DFT results

Q: What does TPSS give for scandium phosphide [P6₃/mmc, hexagonal] (starting prototype: wurtzite) (remark: doubtful: it includes the strain energy of another functional's geometry)?
A: The energy per atom referenced to the NiAs-type structure is 147.1 meV per atom.